DFT results

PET-OMat-S (machine-learned potential) gives Nb3Mo2CrC6 (C2/m) a unit cell volume (Z = 2) of 261.0 Å³.
r2SCAN+rVV10 predicts that NaCdPSe4 (I-4) has a unit cell volume of 415.9 Å³, a number of formula units Z of 2 and a volume per atom of 29.71 Å³.
PBE predicts that TiO2-II (Pbcn) has a conventional cell volume of 126.0 Å³ and a number of formula units Z of 4.
r2SCAN gives NaLaRuH6 (F-43m) a volume of the unit cell (Z = 4) of 386.3 Å³.
PET-OMat-S (machine-learned potential) gives pseudobrookite-type Ti3O5 a volume of the conventional unit cell (Z = 4) of 377.5 Å³.
HSE06 gives Sr16HfSn15O48 (I4/m) a unit-cell volume of 2114 Å³ and a number of atoms in the cell of 160.
PBEsol predicts that LaLu3Se4F4 (Imm2) has a cell volume V (24 atoms) of 429.6 Å³.
PBEsol gives SrPdF6 (R-3m) a cell volume (hexagonal axes) of 313.2 Å³ and a number of formula units Z of 3.
r2SCAN0 predicts that monoclinic TlGaSe2 has a cell volume V of 1826 Å³ and a number of formula units Z of 16.
optB86b-vdW gives Zr2PCl2 (R-3m) a cell volume V (hexagonal axes) of 319.6 Å³, a number of formula units Z of 3 and a volume per atom of 21.31 Å³.
r2SCAN predicts that SnO2 (I4/m) has a volume of the conventional unit cell of 362.2 Å³ and a number of atoms in the cell of 24.
r2SCAN+D3(BJ)-ATM gives KScS2 (R-3m) a cell volume V (hexagonal axes, 12 atoms) of 271.8 Å³ and a volume per atom of 22.65 Å³.
r2SCAN+rVV10 predicts that IrReAs2Te2 (P-1) has a unit cell volume (12 atoms) of 242.6 Å³.
MEAM (force field) gives MnFe5 (P2/m) a unit-cell volume of 70.87 Å³ and a number of formula units Z of 1.
SevenNet-0 (machine-learned potential) predicts that SrO2 (C2/c) has a cell volume V (Z = 4) of 184.7 Å³.
OFR2 gives Ta2Nb3Ti2 (R-3m) a unit cell volume (hexagonal axes, Z = 3) of 364.9 Å³.
LDA gives Hf2Ni (I4/mcm) a cell volume of 199.9 Å³ and a number of atoms in the cell of 12.
r2SCAN predicts that Na2MoF6 (P-31m) (remark: doubtful) has a unit-cell volume (9 atoms) of 119.0 Å³ and a volume per atom of 13.22 Å³.
r2SCAN gives Cs7Au5H2 (Immm) a unit cell volume of 1058 Å³, a number of atoms in the cell of 28 and a volume per atom of 37.80 Å³.
PET-OMat-S (machine-learned potential) gives NbCuAl (I4mm) a volume of the conventional unit cell of 89.89 Å³ and a number of formula units Z of 2.
PET-OMat-S+D3(BJ) (machine-learned potential) predicts that chalcopyrite-type CuPN2 has a conventional cell volume (Z = 4) of 151.9 Å³.
PET-OMAD-S (machine-learned potential) predicts that AgBiSCl2 (Cmcm) has a cell volume V (Z = 4) of 465.0 Å³ and a volume per atom of 23.25 Å³.
SevenNet-0 (machine-learned potential) gives ZrNb2C3 (P-3m1) a unit cell volume (6 atoms) of 71.72 Å³.
vdW-DF-cx predicts that Li2Pd3B (P4332) has a unit cell volume (24 atoms) of 308.9 Å³ and a volume per atom of 12.87 Å³.
r2SCAN predicts that LaCoGe (P4/nmm) has a unit cell volume (Z = 2) of 127.0 Å³ and a volume per atom of 21.16 Å³.
PET-MAD-S 1.6 (machine-learned potential) predicts that ordered Sn0.5Ge2.5Pb2 (R3m) has a volume of the unit cell (hexagonal axes) of 948.6 Å³ and a number of atoms in the cell of 30.
LDA gives WN (P63mc) a volume of the unit cell (Z = 2) of 45.64 Å³ and a volume per atom of 11.41 Å³.
WC predicts that MoGe2C3 (P3m1) has a volume of the conventional unit cell (Z = 1) of 73.74 Å³.
PET-OMAD-S (machine-learned potential) predicts that B2 ScRu (Pm-3m) has a unit-cell volume of 31.68 Å³ and a number of atoms in the cell of 2.
PBE gives LuYO3 (P63/mmc) a conventional cell volume of 151.6 Å³ and a number of formula units Z of 2.
PET-MAD-S 1.6 (machine-learned potential) predicts that ordered Ge0.25Si0.75 (P3m1) has a unit cell volume of 83.09 Å³ and a number of atoms in the cell of 4.
HSE06 predicts that ZrNbV4 (F-43m) has a conventional cell volume of 370.8 Å³ and a number of formula units Z of 4.